First-principles data

compound & symmetry & theory & result \\
\hline
Nb₂Se₅ & C2/c & HSE06 & unit-cell volume 703.5 Å³; number of atoms in the cell 28; volume per atom 25.13 Å³ \\
IrNi & I4₁/amd & PBEsol & unit-cell volume 98.06 Å³; number of atoms in the cell 8 \\
ZrSi₂C₃ & P3m1 & SevenNet-0 (machine-learned potential) & unit-cell volume (12 atoms) 148.0 Å³; volume per atom 12.34 Å³ \\
Nb4VW3Al4 & P2/m & PBEsol & unit-cell volume (12 atoms) 192.3 Å³ \\
TiMnRuGe & I-4m2 & r²SCAN & unit-cell volume 112.2 Å³; number of formula units Z 2 \\
tetragonal BaO2 & I4/mmm & optB88-vdW & unit-cell volume (6 atoms) 101.8 Å³ \\
NaSiBO₄ & P-3 & r2SCAN+U & unit-cell volume 141.4 Å³; number of atoms in the cell 14; volume per atom 10.10 Å³ \\
AuCuPdSn & P3m1 & PBEsol & unit-cell volume (Z = 1) 72.97 Å³; volume per atom 18.24 Å³ \\
Mg₂La & Fd-3m & PBEsol & unit-cell volume (24 atoms) 653.2 Å³ \\
NbMo2O8 & P21/m & r2SCAN+rVV10 & unit-cell volume 566.7 Å³; number of formula units Z 4; volume per atom 12.88 Å³ \\
Hf₂PtCu & P2₁/m & r²SCAN & unit-cell volume 142.7 Å³; number of atoms in the cell 8 \\
CuTh₂Te₆ & Pm & r2SCAN+rVV10 & unit-cell volume (Z = 1) 280.8 Å³ \\
cadmium telluride & - & LDA & unit-cell volume (8 atoms) 265.3 Å³; volume per atom 33.16 Å³ \\
CrCu₄In & F-43m & GAM & unit-cell volume 358.2 Å³; number of atoms in the cell 24; volume per atom 14.92 Å³ \\
InGaAlP₃ & C222₁ & r²SCAN & unit-cell volume 529.7 Å³; number of formula units Z 4 \\
Cs₂KTbF₆ & I4/m & r²SCAN & unit-cell volume (Z = 2) 422.6 Å³; volume per atom 21.13 Å³ \\
CuPd₇S₈ & P-4 & r²SCAN & unit-cell volume 276.8 Å³; number of atoms in the cell 16 \\
Pt₂Ag₂B & P6₃/mmc & r²SCAN & unit-cell volume 145.7 Å³; number of atoms in the cell 10 \\
NaCrWS₄ & P2/m & PBE & unit-cell volume 139.9 Å³; number of atoms in the cell 7 \\
Eu₃GeO₅ & R3m & PBE+U & unit-cell volume (hexagonal axes) 1376 Å³; number of atoms in the cell 81 \\
ZrSe & P6₃/mmc & rev-vdW-DF2 & unit-cell volume 79.17 Å³; number of formula units Z 2 \\
EuCuTeO₆ & P-31c & r²SCAN & unit-cell volume (Z = 2) 226.8 Å³ \\
Al₂SiSe & I-42d & HSE06 & unit-cell volume (Z = 4) 374.9 Å³ \\
Ba₄Y₂O₅ & P4/mmm & r2SCAN+rVV10 & unit-cell volume 299.3 Å³; number of formula units Z 1 \\
GeSi₅ & P3m1 & r²SCAN & unit-cell volume (6 atoms) 123.0 Å³ \\
Si₄Ge₃C & P-43m & LDA & unit-cell volume 140.2 Å³; number of atoms in the cell 8 \\
SrGeSb₂O₈ & C2/m & CAM-B3LYP & unit-cell volume (24 atoms) 351.1 Å³ \\
LaYRu3Ir & P-3m1 & PBE & unit-cell volume 222.6 Å³; number of formula units Z 2; volume per atom 18.55 Å³ \\
LuNbCo₄ & F-43m & PBEsol & unit-cell volume (Z = 4) 309.1 Å³; volume per atom 12.88 Å³ \\
Ga2S3 & Imm2 & r²SCAN & unit-cell volume (Z = 2) 218.6 Å³ \\
Pd₂AuBi & Fm-3m & PBEsol & unit-cell volume (Z = 4) 283.5 Å³; volume per atom 17.72 Å³ \\
PbGeSi₃ & C2/m & MACE-MPA-0 (machine-learned potential) & unit-cell volume (20 atoms) 488.9 Å³ \\